DFT results

## Sr2PdGa (space group R3m)
r²SCAN+rVV10 results
elastic stiffness C11: 48.2 GPa
elastic stiffness C12: 36.1 GPa
elastic stiffness C13: 12.1 GPa
elastic stiffness C33: 21.5 GPa
elastic stiffness C44: 6.2 GPa
elastic stiffness C14: 2.4 GPa

## ZnVP2O7 (space group P-1)
HSE06 results
theoretical E_gap: 3.18 eV

## Ga3As2Sb (space group P2_1), In atom occupying a Ga lattice site (site 1 of 3), on 1 of 12 sublattice sites
HSE06 results
theoretical largest eigenvalue gap in the neighborhood of the Fermi level: 0.769 eV
theoretical HOMO-LUMO energy gap ΔEHL: 0.769 eV

## 4H-SiC (space group P6_3mc), complex formed by a C-on-Si antisite defect and a C-on-Si antisite defect
HSE06 results
complex binding energy (positive means attraction) for (C_{Si}–C_{Si})^•• formed from C_{Si}^× + C_{Si}^× + 2 h⁺: 0.29 eV
complex binding energy (positive means attraction) for (C_{Si}–C_{Si})^• formed from C_{Si}^× + C_{Si}^× + h⁺: 0.13 eV
complex binding energy (positive means attraction) for (C_{Si}–C_{Si})^× formed from C_{Si}^× + C_{Si}^×: -0.10 eV

## CaZn3Ga2 (space group Immm)
r2SCAN results
Ca 3d PDOS at EF (states/eV/Ca atom): 0.32
Zn 3d PDOS at EF (states/eV/Zn atom): 0.009
Ga 4s PDOS at EF (states/eV/Ga atom): 0.025
Ga 4p PDOS at EF (states/eV/Ga atom): 0.38

## WO3 (space group P-42_1m), Ni atom occupying a W lattice site
DD-RSH-CAM results
remark: The perfect crystal gains by a distortion that a defect or a carrier set off in another calculation, so it is probably unstable at 0 K, and these numbers are for the undistorted form
trap level Et − Ev (2−/4−): 2.25 eV
trap depth Ec − Et (2−/4−): 1.14 eV

## La4Ru4AlGa (space group C2), under biaxial strain of -2.4% in the (100) plane
AM05 results
theoretical E_gap: 0.00 eV

## a-BaO-TiO2-TeO2 (34 mol% BaO and 7 mol% TiO2, balance TeO2)
r²SCAN+rVV10 results
remark: a learned potential made the glass; this method failed its lab check; its conductivities tend to be low
Allen–Feldman (AF) thermal conductivity at T = 300 K: 0.398 W/m·K
300 K thermal diffusivity: 0.218 mm²/s

## YPd2Bi (space group Fm-3m)
r2SCAN results
D(E) averaged from about 0.4 eV below to about 0.4 eV above EF: 0.301 states/eV per atom

## CrSn(PO4)2 (space group P2_1/m), T = 300 K
r²SCAN+U results
lattice heat conductivity: 4.5 W/m·K
monoisotopic lattice thermal conductivity: 4.5 W/m·K
κL at 100 nm grain size: 3.0 W/m·K
lattice thermal diffusivity αL: 2.0 mm²/s
heat capacity at constant volume (Cv): 2.21 MJ/(m³ K)
anharmonic phonon linewidth as a percentage of phonon frequency (weighted by heat capacity): 1.9

## FeIr7 (space group Fm-3m)
HSE06 results
D(E) averaged from about 0.4 eV below to about 0.4 eV above EF: 0.620 states/eV per atom
max. atomic spin moment ms: 3.741 μB

## Sr3AgSbO6 (space group R-3c)
r2SCAN results
conduction-band Fröhlich electron–phonon coupling constant: 2.01
Eb (electron polaron): 106 meV
polaron mass for electrons: 0.56 m0
valence-band Fröhlich constant: 8.18
mean longitudinal optical phonon energy: 51 meV

## Cs2NpF6 (space group P-3m1)
r²SCAN+U results
μ_Np: 2.58 μB

## VCrP2 (space group P-3m1)
r2SCAN results
absolute value of eQV_zz/h at the chromium nucleus: 12.6 MHz
frequency of the uppermost Cr NQR line: 7.13 MHz
main component Vzz of the EFG tensor at P: 0.54 ×10²¹ V/m²
asymmetry parameter η of the P EFG tensor: 0.33

## Ge(110) (Fd-3m)/AlInAs2(112) (P-4m2) [zincblende (110)], fit 2
r²SCAN+rVV10 results
remark: not checked against measurements
VBO (Ge relative to AlInAs2): 0.66 eV
CBO (Ge relative to AlInAs2): -0.10 eV

## SiB3(010) (Imma)/RbHoO2(0001) (R-3m)
r²SCAN+rVV10 with HSE06 band edges results
remark: 4f levels left out
VBO (SiB3 relative to RbHoO2): -1.01 eV
CBO (SiB3 relative to RbHoO2): -3.89 eV

## C15H16AlN3O (space group P-1)
r²SCAN+rVV10 results
splitting of the top two valence bands: 0.05 eV

## Zr3NbC2N2 (space group R-3m)
PET-MAD-S 1.6 (machine-learned potential) results
B0: 230 GPa

## CsTaBr6 (space group F-43m)
r²SCAN + SOC results
VB spin splitting: 0.00 meV
conduction-electron spin splitting: 0.00 meV

## CdTl4P4S (space group R3m)
r2SCAN results
average volume per atom: 27.3 Å³ per atom

## Y3Mg2TiS8 (space group R-3m), T = 600 K
r2SCAN results
lattice heat conductivity: 3.4 W/m·K
monoisotopic lattice thermal conductivity: 3.4 W/m·K
κL at 100 nm grain size: 2.2 W/m·K
lattice thermal diffusivity αL: 2.0 mm²/s
heat capacity at constant volume (Cv): 1.72 MJ/(m³ K)
anharmonic phonon linewidth as a percentage of phonon frequency (weighted by heat capacity): 3.1

## Rb2LiAlBi2 (space group Ibam)
r²SCAN + SOC results
remark: The undoped crystal's own electrons and holes change the coefficient by 10 μV/K or more up to 10¹⁸ per cm³ at 600 K and up to 10¹⁹ at 900 K, and the second set's often at heavier doping and lower temperature too. Those values hang on the gap, and on giving electrons and holes the same relaxation time. r2SCAN usually makes a gap too narrow. HSE06 gives these bands a gap of 0.55 eV
intrinsic S at T = 300 K (DOS scattering model): -899 uV/K
intrinsic S at T = 600 K (DOS scattering model): -446 uV/K
intrinsic S at T = 900 K (DOS scattering model): -253 uV/K

## MgCd2S3 (space group Immm), +3% shear strain between [010] and [001]
r2SCAN results
lowest ω_opt(Γ) (< 0 if imaginary): 82.39 cm-1
direction-averaged lattice contribution to the thermal conductivity at 300 K: 2.698 W/m·K
isotopically pure lattice thermal conductivity κ_pure at 300 K, averaged over x, y and z: 2.709 W/m·K

## L21 MnIr2Al
HISS results
remark: without LO-TO splitting
ω_max(Γ): 318 cm-1